First-principles data

According to HSE06, PtZnTeO<sub>6</sub> (P4<sub>2</sub>nm) has a cell volume (18 atoms) of 196.0 Å³. According to MACE-MPA-0 (machine-learned potential), HfGaAlMgO<sub>6</sub> (R3) has a unit cell volume (hexagonal axes) of 313.4 Å³ and a number of formula units Z of 3.